DFT results

crystal & space group & method & remark & energy of formation [eV/atom] \\
\hline
Ba₂PI & R3̄m & BLYP+D3(BJ) & - & -1.91 \\
delafossite CuRhO₂ & - & r2SCAN & - & -0.80 \\
TiZrC2 & I41/amd & PBEsol & - & -0.85 \\
AlIn3 & Pm-3m & PBE & - & 0.12 \\
Na₂AgMnCl₆ & P2₁/c & r2SCAN+U & - & -1.48 \\
BaMnPF & P4/nmm & r2SCAN+rVV10 & - & -2.27 \\
Zr₂Nb₂MoAl & C2/m & r2SCAN & - & -0.18 \\
ZrHfCN & I4̄m2 & WC & doubtful: it includes the strain energy of another functional's geometry & -1.66 \\
Sb(NH2)Se & Immm & r2SCAN+rVV10 & - & -0.19 \\
KHgAu(CN)₃ & C2/m & PBEsol & - & 0.27 \\
NaBiTi₂O₆ (sodium bismuth titanate) & Pm & PBEsol & - & -2.49 \\
BaYb₂NiO₅ & Immm & HSE06 & - & -2.79 \\
Li₂BiCuCl₆ & R3 & r2SCAN+rVV10 & - & -1.44 \\
FeInO₂(OH)₂ & Cc & r2SCAN & - & -1.48 \\
Ge₂N₂O & Cmc2₁ & LDA & - & -0.81 \\
BaW₂P₂ & Amm2 & PBE & - & -0.56 \\